DFT results

N10 Sn2 Zr11 in R-3m was studied in r2SCAN meta-GGA, where its conventional cell volume (hexagonal axes, Z = 3) equals 930.1 Å³ and its volume per atom equals 13.48 Å³.
Within r2SCAN meta-GGA, Co1 Mo4 Ta5 in P4/mmm is found to have a conventional cell volume of 162.4 Å³, a number of formula units Z of 1 and a volume per atom of 16.24 Å³.
Within r2SCAN+rVV10, Rb3 Se5 Ta1 in P63/m is found to have a cell volume of 543.1 Å³ and a number of atoms in the cell of 18.
Zr2Co12B7 in P-6 was studied in r2SCAN meta-GGA, where its unit cell volume (Z = 1) equals 198.2 Å³ and its volume per atom equals 9.440 Å³.
Bi1 Cl2 Nb1 O3 in C2/m was studied in HSE06+D3, where its volume of the conventional unit cell equals 518.6 Å³ and its number of formula units Z equals 4.
Al1 As4 In3 in Amm2 was studied in DFT (PBE), where its volume of the unit cell equals 447.2 Å³ and its number of formula units Z equals 2.
ordered Mg0.5Hg0.5S in R3m was studied in WC, where its cell volume (hexagonal axes, 12 atoms) equals 288.7 Å³.
Within DFT (PBE), Ho2 S5 V1 in Pbam is found to have a volume of the unit cell of 308.5 Å³ and a number of formula units Z of 2.
Within DFT (PBE), ordered ScAl0.5Ga0.5O3 in Cm is found to have a conventional cell volume of 226.5 Å³ and a number of atoms in the cell of 20.
Cl1 F1 Mn1 in F-43m was studied in PET-OMat-S (machine-learned potential) (remark: not the ground state), where its unit cell volume equals 201.4 Å³ and its number of formula units Z equals 4.
Ba1 In5 in P6/mmm was studied in r2SCAN meta-GGA, where its unit cell volume (Z = 1) equals 177.7 Å³ and its volume per atom equals 29.62 Å³.
Hf4N5 in I4/m was studied in r2SCAN+rVV10, where its volume of the unit cell (18 atoms) equals 224.1 Å³ and its volume per atom equals 12.45 Å³.
Within DFT (PBEsol), N1 Ta1 Zr1 in P4/nmm is found to have a volume of the unit cell (6 atoms) of 85.02 Å³ and a volume per atom of 14.17 Å³.
Bi1 In2 Ni3 in P-6m2 was studied in HSE06 hybrid DFT, where its unit cell volume (Z = 1) equals 106.1 Å³ and its volume per atom equals 17.68 Å³.
Within PBE+U, Ho2GdNi2Ga9 in Immm is found to have a cell volume V (Z = 2) of 497.8 Å³.
Ag2 Si1 Sr1 Te4 in I222 was studied in B3PW91, where its cell volume equals 507.5 Å³ and its number of formula units Z equals 2.